{"formula": "Co8Fe", "sg": "No. 12", "xc": "HSE06", "remark": "another spin order may be lower", "magnetic moment [μB/formula unit]": 17.95}
{"formula": "Ir6MnTa", "sg": "No. 123", "xc": "mBEEF", "remark": "another spin order may be lower", "magnetic moment [μB/formula unit]": 3.14}
{"formula": "F2I2Ru", "sg": "No. 65", "xc": "r²SCAN", "magnetic moment [μB/formula unit]": 0.00}
{"formula": "GeMg2N2Na", "sg": "No. 11", "xc": "r²SCAN+rVV10", "magnetic moment [μB/formula unit]": 0.00}
{"formula": "Cl6CoCr", "sg": "No. 148", "xc": "r²SCAN", "remark": "another spin order may be lower", "magnetic moment [μB/formula unit]": 1.00}
{"formula": "Be2GdScSi2", "sg": "No. 164", "xc": "r²SCAN", "magnetic moment [μB/formula unit]": 7.64}
{"formula": "LaAlGe (lanthanum aluminum germanide)", "sg": "No. 109", "xc": "r²SCAN", "magnetic moment [μB/formula unit]": 0.00}
{"formula": "Dy2O2(SO4)", "sg": "C2/c", "xc": "r²SCAN+rVV10", "remark": "4f moments left out", "magnetic moment [μB/formula unit]": 0.00}
{"formula": "Y2MnNi4Ge3", "sg": "P-4m2", "xc": "r²SCAN", "magnetic moment [μB/formula unit]": 0.00}
{"formula": "L12 AuCu3", "xc": "r²SCAN", "magnetic moment [μB/formula unit]": 0.00}
{"formula": "AgO8RhS2", "sg": "No. 12", "xc": "r²SCAN+rVV10", "magnetic moment [μB/formula unit]": 0.00}
{"formula": "CoO (cobalt(II) oxide)", "sg": "No. 36", "xc": "OFR2", "magnetic moment [μB/formula unit]": 0.00}
{"formula": "FFeLi8O5", "sg": "No. 173", "xc": "r²SCAN", "magnetic moment [μB/formula unit]": 0.00}
{"formula": "CuFNbO3", "sg": "No. 2", "xc": "r²SCAN", "magnetic moment [μB/formula unit]": 0.00}
{"formula": "SbSc2Y", "sg": "No. 86", "xc": "r²SCAN+rVV10", "magnetic moment [μB/formula unit]": 0.9}
{"formula": "MoNb15O41", "sg": "No. 5", "xc": "r²SCAN", "magnetic moment [μB/formula unit]": 1.00}